Calculated properties

formula & symmetry & theory & result \\
\hline
rock-salt tantalum(IV) carbide & Fm-3m, No. 225 & WC & unit cell volume (8 atoms) 87.99 Å³ \\
Fe$_{3}$CoNi$_{3}$ & R3m, No. 160 & MACE-MPA-0 (machine-learned potential) & unit cell volume (hexagonal axes) 239.6 Å³; number of atoms in the cell 21 \\